Calculated properties

C₉H₁₁N₃O₂S [No. 2] / r2SCAN+rVV10 / per-atom electron population of the occupied C(2p) states 2.6 / mean energy of the filled carbon 2p states measured from the valence band edge -5.67 eV / per-atom electron population of the occupied H(1s) states 0.6 / mean energy of the filled hydrogen 1s states measured from the valence band edge -6.80 eV / per-atom electron population of the occupied O(2p) states 4.6 / mean energy of the filled oxygen 2p states measured from the valence band edge -5.39 eV
Sr(XeF2)3(PF6)2 [C2/m] / r2SCAN+rVV10 / per-atom electron population of the occupied P(3p) states 0.8 / mean energy of the filled phosphorus 3p states measured from the valence band edge -5.61 eV / per-atom electron population of the occupied Xe(5p) states 4.6 / mean energy of the filled xenon 5p states measured from the valence band edge -1.87 eV / per-atom electron population of the occupied F(2p) states 5.5 / mean energy of the filled fluorine 2p states measured from the valence band edge -2.51 eV
AgIrF₅ [No. 15] / r²SCAN / per-atom electron population of the occupied Ag(4d) states 9.9 / mean energy of the filled silver 4d states measured from the valence band edge -1.24 eV / per-atom electron population of the occupied Ir(5d) states 6.5 / mean energy of the filled iridium 5d states measured from the valence band edge -3.43 eV / per-atom electron population of the occupied F(2p) states 5.5 / mean energy of the filled fluorine 2p states measured from the valence band edge -5.02 eV
FeTiO₄ [No. 119] / r2SCAN+U / per-atom electron population of the occupied Fe(3d) states 5.6 / Fe 3d-band center vs. EF (occupied states) -6.20 eV / per-atom electron population of the occupied Ti(3d) states 1.9 / Ti 3d-band center vs. EF (occupied states) -3.88 eV / per-atom electron population of the occupied O(2p) states 4.9 / O 2p-band center vs. EF (occupied states) -3.12 eV
TlInF₃ [No. 139] / r²SCAN / per-atom electron population of the occupied In(5p) states 0.8 / mean energy of the filled indium 5p states measured from the valence band edge -3.32 eV / per-atom electron population of the occupied F(2p) states 5.6 / mean energy of the filled fluorine 2p states measured from the valence band edge -3.82 eV
Ta₆WRu₃ [No. 11] / r²SCAN / per-atom electron population of the occupied Ta(5d) states 3.9 / Ta 5d-band center vs. EF (occupied states) -2.83 eV / per-atom electron population of the occupied W(5d) states 5.1 / W 5d-band center vs. EF (occupied states) -2.54 eV / per-atom electron population of the occupied Ru(4d) states 7.3 / Ru 4d-band center vs. EF (occupied states) -3.37 eV
Gd₄GeO₈ [No. 62] / r²SCAN / per-atom electron population of the occupied Gd(5d) states 1.2 / mean energy of the filled gadolinium 5d states measured from the valence band edge -2.49 eV / per-atom electron population of the occupied Gd(4f) states 7.1 / mean energy of the filled gadolinium 4f states measured from the valence band edge -2.30 eV / per-atom electron population of the occupied Ge(4s) states 0.5 / mean energy of the filled germanium 4s states measured from the valence band edge -7.14 eV
KTlGeSeS₂ [No. 2] / r2SCAN+rVV10 / per-atom electron population of the occupied K(3p) states 6.0 / mean energy of the filled potassium 3p states measured from the valence band edge -13.31 eV / per-atom electron population of the occupied Tl(6s) states 1.9 / mean energy of the filled thallium 6s states measured from the valence band edge -4.02 eV / per-atom electron population of the occupied Tl(6p) states 1.0 / per-atom electron population of the occupied Ge(4s) states 1.2
alpha-lithium gallium oxide [No. 166] / r²SCAN / per-atom electron population of the occupied Ga(4s) states 0.5 / mean energy of the filled gallium 4s states measured from the valence band edge -5.17 eV / per-atom electron population of the occupied Ga(4p) states 0.7 / mean energy of the filled gallium 4p states measured from the valence band edge -3.19 eV / per-atom electron population of the occupied O(2p) states 5.1 / mean energy of the filled oxygen 2p states measured from the valence band edge -1.94 eV
PbEu2SnTe4 [P4/mmm] / r2SCAN+rVV10 / per-atom electron population of the occupied Sn(5s) states 1.9 / mean energy of the filled tin 5s states measured from the valence band edge -6.67 eV / per-atom electron population of the occupied Sn(5p) states 1.9 / per-atom electron population of the occupied Te(5s) states 1.7 / mean energy of the filled tellurium 5s states measured from the valence band edge -11.67 eV / per-atom electron population of the occupied Te(5p) states 4.5
Au₇In₂Bi [No. 65] / r²SCAN / per-atom electron population of the occupied Au(5d) states 9.7 / Au 5d-band center vs. EF (occupied states) -4.55 eV / per-atom electron population of the occupied In(5s) states 1.3 / In 5s-band center vs. EF (occupied states) -5.79 eV / per-atom electron population of the occupied In(5p) states 2.1 / In 5p-band center vs. EF (occupied states) -3.52 eV
Hf₂PdSb₃ [No. 115] / r²SCAN / per-atom electron population of the occupied Sb(5p) states 3.5 / Sb 5p-band center vs. EF (occupied states) -2.92 eV